Simulation summary

formula & space group & system & functional & remark & result \\
\hline
KSeBiS & Cm, no. 8 & - & HSE06 hybrid DFT & doubtful: the cell is unstable against strain in DFT & G$_{Hill}$ 6.43 GPa; Young's modulus E in the Hill approximation 16.27 GPa; Poisson's ratio (Voigt–Reuss–Hill average) 0.265; polycrystalline longitudinal elastic wave velocity v$_l$ 2.133 km s⁻¹; polycrystalline transverse sound velocity 1.206 km s⁻¹; Debye temperature from elastic wave velocities 123.6 K \\
non-modulated tetragonal FeNi$_2$Ga & - & - & PET-OMat-S (machine-learned potential) & - & G$_{Hill}$ 57.55 GPa; Young's modulus E in the Hill approximation 154.4 GPa; C11 209.2 GPa; C12 123.4 GPa; C13 149.3 GPa; C33 205.9 GPa \\
Cu$_2$GaBSe$_4$ & I$\bar{4}$, no. 82 & - & PET-MAD-S 1.6 (machine-learned potential) & - & G$_{Hill}$ 36.63 GPa; Young's modulus E in the Hill approximation 94.20 GPa; C11 105.6 GPa; C12 57.10 GPa; C13 57.86 GPa; C33 103.2 GPa \\
Rh$_4$Pt & I4/m, no. 87 & - & MACE-MPA-0 (machine-learned potential) & - & G$_{Hill}$ 132.8 GPa; Young's modulus E in the Hill approximation 343.8 GPa; C11 429.7 GPa; C12 189.1 GPa; C13 215.8 GPa; C33 407.8 GPa \\
Ir$_2$Si$_3$ & P6$_3$/mmc, no. 194 & - & PET-OMat-S (machine-learned potential) & - & G$_{Hill}$ 56.70 GPa; Young's modulus E in the Hill approximation 154.5 GPa; C11 234.8 GPa; C12 182.6 GPa; C13 116.8 GPa; C33 390.2 GPa \\
PbB$_2$O$_3$F$_2$ & P31m, no. 157 & - & rVV10 & - & G$_{Hill}$ 57.22 GPa; Young's modulus E in the Hill approximation 138.0 GPa; C11 227.4 GPa; C12 57.43 GPa; C13 26.98 GPa; C33 96.16 GPa \\
Ga$_4$AlPAs$_4$ & R3m, no. 160 & - & GFN1-xTB (tight binding) & - & G$_{Hill}$ 30.92 GPa; Young's modulus E in the Hill approximation 78.97 GPa; C11 105.7 GPa; C12 39.27 GPa; C13 32.39 GPa; C33 111.7 GPa \\
Zr$_6$ScGa$_2$O$_3$ & C2/m, no. 12 & - & MACE-MPA-0 (machine-learned potential) & - & G$_{Hill}$ 36.15 GPa; Young's modulus E in the Hill approximation 99.38 GPa; Poisson's ratio (Voigt–Reuss–Hill average) 0.375; polycrystalline longitudinal elastic wave velocity v$_l$ 5.293 km s⁻¹; polycrystalline transverse sound velocity 2.369 km s⁻¹; Debye temperature from elastic wave velocities 311.0 K \\
ZrLiGe & I4/mmm, no. 139 & - & PET-OMat-S (machine-learned potential) & - & G$_{Hill}$ 44.97 GPa; Young's modulus E in the Hill approximation 111.6 GPa; C11 128.2 GPa; C12 87.70 GPa; C13 27.67 GPa; C33 118.5 GPa \\
Hg$_5$SeTe$_4$ & Imm2, no. 44 & - & PET-OMat-S (machine-learned potential) & - & G$_{Hill}$ 13.90 GPa; Young's modulus E in the Hill approximation 36.47 GPa; Poisson's ratio (Voigt–Reuss–Hill average) 0.312; polycrystalline longitudinal elastic wave velocity v$_l$ 2.620 km s⁻¹; polycrystalline transverse sound velocity 1.369 km s⁻¹; Debye temperature from elastic wave velocities 138.5 K \\
TaV$_2$W$_2$Si$_{10}$ & I4/mmm, no. 139 & - & MACE-MPA-0 (machine-learned potential) & - & G$_{Hill}$ 146.7 GPa; Young's modulus E in the Hill approximation 364.5 GPa; C11 368.1 GPa; C12 175.3 GPa; C13 126.3 GPa; C33 541.6 GPa \\
BaSrPBr & R3m, no. 160 & - & N12 & - & G$_{Hill}$ 17.14 GPa; Young's modulus E in the Hill approximation 43.15 GPa; C11 58.18 GPa; C12 18.15 GPa; C13 18.34 GPa \\
ZnInGeN$_3$ & Cc, no. 9 & - & PET-OMAD-S (machine-learned potential) & - & G$_{Hill}$ 74.60 GPa; Young's modulus E in the Hill approximation 193.0 GPa; Poisson's ratio (Voigt–Reuss–Hill average) 0.293; polycrystalline longitudinal elastic wave velocity v$_l$ 6.280 km s⁻¹; polycrystalline transverse sound velocity 3.396 km s⁻¹; Debye temperature from elastic wave velocities 484.7 K \\
ZrCuGa & F-43m & - & PET-OMat-S (machine-learned potential) & - & G$_{Hill}$ 59.44 GPa; Young's modulus E in the Hill approximation 151.2 GPa; C11 191.0 GPa; C12 69.91 GPa; C44 58.71 GPa; Poisson's ratio (Voigt–Reuss–Hill average) 0.272 \\
TiPtCo2 & P21/m & - & EAM (force field) & - & G$_{Hill}$ 45.45 GPa; Young's modulus E in the Hill approximation 125.6 GPa; maximum zone-centre phonon frequency ω$_{max}$ of the modelled cell 303.6 cm⁻¹; Poisson's ratio (Voigt–Reuss–Hill average) 0.382; polycrystalline longitudinal elastic wave velocity v$_l$ 4.609 km s⁻¹; polycrystalline transverse sound velocity 2.015 km s⁻¹ \\
Pb4CdS5 & I4 & - & MACE-MPA-0 (machine-learned potential) & - & G$_{Hill}$ 16.47 GPa; Young's modulus E in the Hill approximation 43.39 GPa; C11 72.90 GPa; C12 46.68 GPa; C13 15.87 GPa; C33 62.41 GPa \\
Ca2WO5 & C2/c & - & MACE-MPA-0 (machine-learned potential) & - & G$_{Hill}$ 53.80 GPa; Young's modulus E in the Hill approximation 131.4 GPa; maximum zone-centre phonon frequency ω$_{max}$ of the modelled cell 829.3 cm⁻¹; Poisson's ratio (Voigt–Reuss–Hill average) 0.221; polycrystalline longitudinal elastic wave velocity v$_l$ 5.383 km s⁻¹; polycrystalline transverse sound velocity 3.221 km s⁻¹ \\
CaLa$_2$Ni$_4$Ga$_2$ & C2/m, no. 12 & - & MACE-MPA-0 (machine-learned potential) & - & G$_{Hill}$ 21.18 GPa; Young's modulus E in the Hill approximation 57.54 GPa; Poisson's ratio (Voigt–Reuss–Hill average) 0.358; polycrystalline longitudinal elastic wave velocity v$_l$ 3.844 km s⁻¹; polycrystalline transverse sound velocity 1.806 km s⁻¹; Debye temperature from elastic wave velocities 224.2 K \\
SnGeO4 & Cmmm & 1 + 1 superlattice & HSE06 hybrid DFT & - & G$_{Hill}$ 120.4 GPa; Young's modulus E in the Hill approximation 308.2 GPa; Poisson's ratio (Voigt–Reuss–Hill average) 0.280; polycrystalline longitudinal elastic wave velocity v$_l$ 7.694 km s⁻¹; polycrystalline transverse sound velocity 4.256 km s⁻¹; Debye temperature from elastic wave velocities 642.0 K \\
OsO4 & I-42m & - & PET-OMat-S+D3(BJ) (machine-learned potential) & - & G$_{Hill}$ 8.08 GPa; Young's modulus E in the Hill approximation 19.53 GPa; C11 25.02 GPa; C12 -1.19 GPa; C13 7.91 GPa; C33 22.22 GPa \\
Nb$_2$MoAl & P4$_2$/mmc, no. 131 & - & PET-MAD-S 1.6 (machine-learned potential) & - & G$_{Hill}$ 66.01 GPa; Young's modulus E in the Hill approximation 174.4 GPa; maximum zone-centre phonon frequency ω$_{max}$ of the modelled cell 332.9 cm⁻¹; energy relative to the ordered Fm$\bar{3}$m structure 4.849 meV per atom; Poisson's ratio (Voigt–Reuss–Hill average) 0.321; polycrystalline longitudinal elastic wave velocity v$_l$ 5.724 km s⁻¹ \\
MgZn$_3$Si$_2$S$_8$ & R$\bar{3}$m, no. 166 & - & PET-OMat-S (machine-learned potential) & - & G$_{Hill}$ 34.72 GPa; Young's modulus E in the Hill approximation 90.86 GPa; maximum zone-centre phonon frequency ω$_{max}$ of the modelled cell 430.8 cm⁻¹; mixing enthalpy with respect to Fd$\bar{3}$m Mg$_2$SiS$_4$ and Fd$\bar{3}$m Zn$_2$SiS$_4$ 1.510 meV per atom; Poisson's ratio (Voigt–Reuss–Hill average) 0.308; polycrystalline longitudinal elastic wave velocity v$_l$ 6.052 km s⁻¹ \\